Crystal; Symmetry; Functional; Remark; Elastic constant C11 [GPa]; Elastic constant C12 [GPa]; Elastic constant C13 [GPa]; Elastic constant C33 [GPa]; Elastic constant C44 [GPa]; Elastic constant C66 [GPa]
cubic Mn5Si3O12; Ia-3d; HSEsol; in the listed cell's axes, as a mean over any domains of the calculated C2/c structure; 254; 115; 115; 254; 60.6; 60.6